CsSb(PO4)2 (P-3) by HSE06 => computed least direct gap 5.37 eV, computed band gap with spin-orbit coupling 5.22 eV, computed least direct gap with spin-orbit coupling 5.36 eV
Ca12MgCu6 (Im-3) by r2SCAN => electrons per atom (filled shells, Cu 3d) 9.9, band centre from the Fermi level (filled shells, Cu 3d) -3.06 eV